Computed values

Compound & Space group & Method & vib. entropy (50 K) [J/(mol K)] & vib. entropy (100 K) [J/(mol K)] & vib. entropy (200 K) [J/(mol K)] & vib. entropy (298 K) [J/(mol K)] & vib. entropy (600 K) [J/(mol K)] & vib. entropy (1000 K) [J/(mol K)] \\
\hline
C13H9CoNO5 & C2/c & r2SCAN+rVV10 & 38 & 99 & 212 & 310 & 577 & 847 \\
AlCs6Sb3 & P21/m, No. 11 & r2SCAN+rVV10 & 150 & 288 & 448 & 544 & 717 & 844 \\
GeSSe & Pmm2, No. 25 & r2SCAN+rVV10 & 13.2 & 34.8 & 71.4 & 97.2 & 147.0 & 184.8 \\
Er2Mg2Ru & I4/mmm & DFT-r2SCAN & 22.5 & 69.0 & 140.5 & 187.5 & 272.5 & 336.0 \\
Ca2O6SnV & P21/c, No. 14 & r2SCAN+U & 7 & 37 & 117 & 187 & 339 & 461 \\
Ba2NO3P & Pnma, No. 62 & DFT-r2SCAN & 19.6 & 59.5 & 123.2 & 170.8 & 272.3 & 356.3 \\
O12UY6 & R-3, No. 148 & DFT-r2SCAN & 21 & 91 & 253 & 391 & 684 & 918 \\
full-Heusler Co2SnTi & - & DFT-r2SCAN & 6.0 & 30.0 & 79.2 & 114.8 & 181.6 & 232.0 \\